Calculated properties

| Formula | Symmetry | Theory | Remark | Total spin moment [μB per formula unit] |
|---|---|---|---|---|
| tetragonal Mn3FeH | P4/mmm, No. 123 | DFT-r2SCAN | - | 5.96 |
| tetragonal SnF2 | I4mm, No. 107 | optB86b-vdW | - | 0.00 |
| Re3FeB4 | P-6m2 | DFT-r2SCAN | - | 0.00 |
| tetragonal Ba3CoN2O | P4/mmm, No. 123 | LAK | other calculations of this phase find no net moment | 3.00 |
| tetragonal Hf2MnZn | P4/mmm, No. 123 | DFT-r2SCAN | - | 1.81 |
| orthorhombic W3MnB3 | Cmcm, No. 63 | DFT-r2SCAN | the magnetic order is undecided | 1.86 |
| tetragonal Na2BrCl | P4/mmm, No. 123 | DFT-r2SCAN | - | 0.00 |
| cubic Yb6Cu22Al | Fm-3m, No. 225 | DFT-r2SCAN | - | 0.00 |
| YCu4P2 | R-3m | DFT-r2SCAN | - | 0.00 |
| UAsSb | P4/nmm | mBEEF | - | 0.00 |
| monoclinic Cs2K2OsO4 | C2/m, No. 12 | DFT-PBEsol | other calculations of this phase find no net moment | 2.00 |
| orthorhombic Ag3NpO4 | Fmmm, No. 69 | DFT-HSE06 | another spin order may be lower | 2.0 |